Calculated properties

1. Rb2CuTaSe4 (Fddd, #70): r2SCAN with spin–orbit coupling SOC-induced valence-band spin splitting 0.00 meV, coefficient α of the SOC-induced valence-band spin splitting 0.00 eV Å, magnitude of the conduction-band spin splitting 0.00 meV, coefficient α of the linear-in-k spin splitting in the conduction band 0.00 eV Å
2. YCu3S3 (P-31m, #162): r2SCAN with spin–orbit coupling SOC-induced valence-band spin splitting 0.00 meV, coefficient α of the SOC-induced valence-band spin splitting 0.00 eV Å, magnitude of the conduction-band spin splitting 0.00 meV, coefficient α of the linear-in-k spin splitting in the conduction band 0.00 eV Å